First-principles data

crystal, symmetry, functional, result, experiment
C6H18FeHgN4Sb2Se5, "P-1, no. 2", r2SCAN+rVV10, dE_g/dP -0.2 meV/GPa; calculated change in band gap per unit volumetric strain 0.00 eV; calculated volume deformation potential of the minimum direct band gap -0.01 eV; d ln M/d ln V 0.02; modulus of hydrostatic compression 17.5 GPa, -
Zn2HgSe3, "Cc, no. 9", r2SCAN+rVV10, dE_g/dP 48.6 meV/GPa; calculated change in band gap per unit volumetric strain -3.05 eV; calculated volume deformation potential of the minimum direct band gap -3.05 eV; modulus of hydrostatic compression 62.6 GPa, -
NiZnSi2O6, "C2/c, no. 15", r2SCAN+U, dE_g/dP 10.7 meV/GPa; calculated change in band gap per unit volumetric strain -1.04 eV; calculated volume deformation potential of the minimum direct band gap -1.04 eV; d ln M/d ln V -0.01; modulus of hydrostatic compression 96.9 GPa, -
PbO, I4/m, r2SCAN+rVV10, dE_g/dP -138 meV/GPa; calculated change in band gap per unit volumetric strain 2.77 eV; calculated volume deformation potential of the minimum direct band gap 3.79 eV; modulus of hydrostatic compression 20.0 GPa, PbO (phase not stated): bulk modulus = 23.1 GPa
MoWSe2S2, "P3m1, no. 156", r2SCAN+rVV10, dE_g/dP -20.9 meV/GPa; calculated change in band gap per unit volumetric strain 0.84 eV; calculated volume deformation potential of the minimum direct band gap -1.94 eV; modulus of hydrostatic compression 40.1 GPa, -
Ga2InSb3, "Cc, no. 9", r2SCAN+rVV10, dE_g/dP 133 meV/GPa; calculated change in band gap per unit volumetric strain -6.95 eV; calculated volume deformation potential of the minimum direct band gap -6.95 eV; modulus of hydrostatic compression 52.3 GPa, -
Sr3P3N7, "P2/c, no. 13", r2SCAN, dE_g/dP 7.8 meV/GPa; calculated change in band gap per unit volumetric strain -0.79 eV; calculated volume deformation potential of the minimum direct band gap -1.92 eV; modulus of hydrostatic compression 101 GPa, -
HfGeVO6, "P42nm, no. 102", r2SCAN+U, dE_g/dP 1.5 meV/GPa; calculated change in band gap per unit volumetric strain -0.36 eV; calculated volume deformation potential of the minimum direct band gap -0.35 eV; d ln M/d ln V 0.55; modulus of hydrostatic compression 244 GPa, -